Calculated properties

compound & symmetry & system & method & remark & result \\
\hline
Ba2GaNbO6 & Fm-3m & F on O's site & DFT-HSE06 & further charges may be stable & ε(+/0) − E$_{v}$ 4.02 eV; E$_{c}$ − ε(+/0) 0.79 eV \\
keutschite (AgCu$_{2}$AsS$_{4}$) & - & small hole polaron & DFT-r2SCAN & no self-trapped carrier was found & trapping energy E$_{trap}$ 0.00 eV \\